Q: What does r2SCAN give for the (001) surface of GdBi2O4Cl in P4/mmm (ending in half a plane of Cl over Bi)?
A: The calculated electronic band gap of the surface is 1.79 eV.

Q: What does r2SCAN give for a (010) slab of mullite-type Al4Bi2O9 (top layer Bi (out of BiAl), then 2 O, Al (out of BiAl), O, O, Al2O, O, O, BiAl, 2 O, 2 O, BiAl and O)?
A: The calculated electronic band gap of the surface is 3.31 eV.

Task: estimate the r2SCAN result for a (010) slab of Mo2O9Zn3 in P2_1/m, #11 (top layer half a plane of Zn, then 2 O).
Answer: calculated electronic band gap of the surface 2.75 eV

Q: What does r2SCAN+rVV10 give for a (210) slab of rock salt lead selenide (top layer PbSe, then PbSe)?
A: The calculated electronic band gap of the surface is 0.56 eV.

Q: What does r2SCAN give for a (112) slab of LuTaO4 (lutetium tantalate) in I4_1/a, #88 (top layer O, then 2 O)?
A: The calculated electronic band gap of the surface is 4.39 eV.

Task: estimate the r2SCAN result for a (011) slab of Na2CrO4·4H2O in P2_1/c, #14 (top layer H, then half a plane of O, half a plane of O, H, NaH2 and OH2).
Answer: calculated electronic band gap of the surface 2.62 eV

Q: What does r2SCAN give for a (010) slab of wurtz-stannite Cu2FeS4Si (top layer Cu2S2, then SiS)?
A: The calculated electronic band gap of the surface is 0.90 eV.

Task: estimate the r2SCAN+rVV10 result for a (100) slab of ordered In0.875Ga0.125P in F-43m, #216 (top layer half a plane of In, then 4 P).
Answer: calculated electronic band gap of the surface 1.02 eV

Task: estimate the r2SCAN result for the (20-1) surface of BiMoO4F in C2/m (ending in O over Bi).
Answer: calculated electronic band gap of the surface 3.77 eV

Q: What does r2SCAN give for a (010) slab of ordered Hg0.5Zn0.5S in Cm, #8 (top layer HgZnS2, then HgZnS2)?
A: The calculated electronic band gap of the surface is 0.90 eV.

Q: What does r2SCAN give for a (131) slab of CuLa4LiO8 in Cmmm, #65 (top layer half a plane of O, then 2 La)?
A: The calculated electronic band gap of the surface is 1.14 eV.

Task: estimate the r2SCAN result for a (100) slab of tetragonal yttrium phosphate (top layer O, then YPO2).
Answer: calculated electronic band gap of the surface 5.65 eV